According to DFT (r2SCAN), Rb₃CaMg₂F₉ (space group P3̄m1) has a nearest-neighbour bond length d(Mg–F) of 2.00 Å, a nearest-neighbour bond length d(Ca–F) of 2.23 Å and a nearest-neighbour bond length d(Rb–F) of 2.93 Å.
According to r2SCAN+rVV10, Ge₂Sb₂Se₅ (space group P3̄m1) has a nearest-neighbour bond length d(Ge–Se) of 2.61 Å and a nearest-neighbour bond length d(Sb–Se) of 2.78 Å.
At the DFT (r2SCAN) level, La₃SbO₃ (space group C2/m) shows a nearest-neighbour bond length d(La–O) of 2.33 Å and a nearest-neighbour bond length d(La–Sb) of 3.35 Å.
According to DFT (r2SCAN), BaPd₂GaSn (space group P4/nmm) has a nearest-neighbour bond length d(Pd–Ga) of 2.59 Å, a nearest-neighbour bond length d(Pd–Sn) of 2.76 Å and a nearest-neighbour bond length d(Ba–Pd) of 3.40 Å.
According to DFT (r2SCAN), Nb₆MnRh (space group Pm3̄) has a Nb–Nb nearest-neighbor distance of 2.57 Å, a nearest-neighbour bond length d(Nb–Mn) of 2.88 Å and a nearest-neighbour bond length d(Nb–Rh) of 2.88 Å.
At the DFT (r2SCAN) level, CaMn₆GaGe₅ (space group P6̄m2) shows a Ge–Ge nearest-neighbor distance of 2.50 Å, a nearest-neighbour bond length d(Mn–Ge) of 2.56 Å, a nearest-neighbour bond length d(Mn–Ga) of 2.58 Å and a nearest-neighbour bond length d(Ca–Ge) of 2.85 Å.
At the r2SCAN+rVV10 level, K₃SbTe₄ (space group I4̄3m) shows a nearest-neighbour bond length d(Sb–Te) of 2.75 Å and a nearest-neighbour bond length d(K–Te) of 3.46 Å.
According to r2SCAN+U, AcFeTeO₆ (space group P3̄1c) has a nearest-neighbour bond length d(Te–O) of 1.93 Å, a nearest-neighbour bond length d(Fe–O) of 2.03 Å and a nearest-neighbour bond length d(Ac–O) of 2.54 Å.
At the DFT (r2SCAN) level, TaAlGe (space group Fdd2) shows a nearest-neighbour bond length d(Al–Ge) of 2.65 Å and a nearest-neighbour bond length d(Ta–Ge) of 2.66 Å.
At the DFT (r2SCAN) level, Sr₂PdCu₃As₄ (space group P4̄m2) shows a nearest-neighbour bond length d(Cu–As) of 2.45 Å, a nearest-neighbour bond length d(Pd–As) of 2.55 Å and a nearest-neighbour bond length d(Sr–As) of 3.29 Å.
At the r2SCAN+rVV10 level, C₁₂H₁₄N₁₀O (space group P1̄) shows a nearest-neighbour bond length d(H–O) of 0.97 Å, a nearest-neighbour bond length d(H–N) of 1.01 Å, a nearest-neighbour bond length d(C–H) of 1.08 Å, a nearest-neighbour bond length d(C–N) of 1.33 Å and a C–C nearest-neighbor distance of 1.39 Å.
At the DFT (r2SCAN) level, NiPt₃ (space group Pmmm) shows a Pt–Pt nearest-neighbor distance of 2.64 Å and a nearest-neighbour bond length d(Ni–Pt) of 2.69 Å.
At the DFT (r2SCAN) level, K₂CuP₂O₇ (space group P4̄2₁m) shows a nearest-neighbour bond length d(P–O) of 1.49 Å, a nearest-neighbour bond length d(Cu–O) of 1.93 Å and a nearest-neighbour bond length d(K–O) of 2.67 Å.
According to DFT (r2SCAN), ScAu₃Al₇ (space group R3̄c) has a nearest-neighbour bond length d(Au–Al) of 2.55 Å and a nearest-neighbour bond length d(Sc–Au) of 3.20 Å.
At the DFT (r2SCAN) level, Sc4PtZnGa2 (space group R-3m) shows a nearest-neighbour bond length d(Sc–Pt) of 2.82 Å, a nearest-neighbour bond length d(Sc–Ga) of 2.83 Å and a nearest-neighbour bond length d(Sc–Zn) of 2.90 Å.
At the DFT (r2SCAN) level, Ba₃In₂Si₂ (space group Immm) shows a nearest-neighbour bond length d(In–Si) of 2.69 Å, a nearest-neighbour bond length d(Ba–Si) of 3.54 Å and a nearest-neighbour bond length d(Ba–In) of 3.55 Å.
According to r2SCAN+U, Cs₂PuI₄Br₂ (space group C2/m) has a nearest-neighbour bond length d(Pu–Br) of 2.75 Å, a nearest-neighbour bond length d(Pu–I) of 3.01 Å and a nearest-neighbour bond length d(Cs–Br) of 3.76 Å.
According to r2SCAN+rVV10, Cs₂CeS₃ (space group Cmcm) has a nearest-neighbour bond length d(Ce–S) of 2.51 Å and a nearest-neighbour bond length d(Cs–S) of 3.47 Å.
At the DFT (r2SCAN) level, Pb₆(BAs₄O₁₆)(AsO₄) (space group P4̄) shows a nearest-neighbour bond length d(B–O) of 1.47 Å, a nearest-neighbour bond length d(As–O) of 1.66 Å and a nearest-neighbour bond length d(Pb–O) of 2.41 Å.
According to DFT (r2SCAN), RbNb4Cl11 (space group Pmma) has a nearest-neighbour bond length d(Nb–Cl) of 2.41 Å and a nearest-neighbour bond length d(Rb–Cl) of 3.53 Å.
At the DFT (r2SCAN) level, Bi2W3O10(TeO3)2 (space group C2/c) shows a nearest-neighbour bond length d(W–O) of 1.76 Å, a nearest-neighbour bond length d(Te–O) of 1.87 Å and a nearest-neighbour bond length d(Bi–O) of 2.20 Å.
At the DFT (r2SCAN) level, Ti₂Bi (space group I4/mmm) shows a Ti–Ti nearest-neighbor distance of 2.93 Å and a nearest-neighbour bond length d(Ti–Bi) of 2.96 Å.
At the DFT (r2SCAN) level, tetragonal cesium hydrogen fluoride shows a nearest-neighbour bond length d(H–F) of 1.14 Å and a nearest-neighbour bond length d(Cs–F) of 3.09 Å.
According to r2SCAN+rVV10, C12H15Cl2NO4 (space group P-1) has a nearest-neighbour bond length d(H–N) of 1.04 Å, a nearest-neighbour bond length d(C–H) of 1.08 Å, a nearest-neighbour bond length d(C–O) of 1.25 Å, a C–C nearest-neighbor distance of 1.38 Å and a nearest-neighbour bond length d(C–Cl) of 1.74 Å.